Calculated properties

r2SCAN+DMFT at 600 K, paramagnetic, with an assumed rate for phonons run on monoclinic NaNi₄O₅ [C2/m], double counting: following, bands: r2scan, kelvin: 600 finished: DMFT-calculated specific electrical resistance at 600 K = 405 micro-ohm cm